- CaAlSi [I41md]: r²SCAN cell volume V (12 atoms) 264.2 Å³
- rubidium lead trichloride [I4/mcm]: r²SCAN conventional cell volume (Z = 4) 683.0 Å³
- Sr2CaGaN3 [P4/mmm]: SevenNet-l3i5 (machine-learned potential) unit cell volume 131.9 Å³, number of formula units Z 1, volume per atom 18.85 Å³
- vacancy-ordered double perovskite Cs2SnCl6 [Fm-3m]: DFT-LDA unit-cell volume 1007 Å³, number of formula units Z 4